O5 Os1 Sr2 in C2/c, #15
functional: r2SCAN
conventional cell volume: 440.3 Å³
number of atoms in the cell: 32
volume per atom: 13.76 Å³

Mo1 Se4 Ta2 Te2 in P3m1, #156
functional: rVV10
conventional cell volume: 222.4 Å³
number of formula units Z: 1

Ba2 Bi1 Ho1 O6 in R-3, #148
functional: r2SCAN
conventional cell volume (hexagonal axes): 472.5 Å³
number of formula units Z: 3

Cl4 Cu2 Mg1 in Fmm2, #42
functional: PET-OMat-S+D3(BJ) (machine-learned potential)
conventional cell volume: 594.1 Å³
number of formula units Z: 4

CuCdPdO4 in Imma
functional: r2SCAN+U
conventional cell volume: 337.4 Å³
number of atoms in the cell: 28

Cu1 Ir1 Pt1 in P4/nmm, #129
functional: PBEsol
conventional cell volume (Z = 2): 81.02 Å³

Ca1 Mo1 O6 Ti1 in P312, #149
functional: MACE-MPA-0 (machine-learned potential)
conventional cell volume: 118.3 Å³
number of atoms in the cell: 9

Al1 As4 B3 in R3m, #160
functional: GFN1-xTB (tight binding)
conventional cell volume (hexagonal axes, 24 atoms): 360.7 Å³